Calculated properties

Ti4Au2CN (P-3m1); r²SCAN; density of states at the Fermi level 0.51 per eV per atom
Nd2Ir3Ge5 (Ibam); r²SCAN; density of states at the Fermi level 0.35 per eV per atom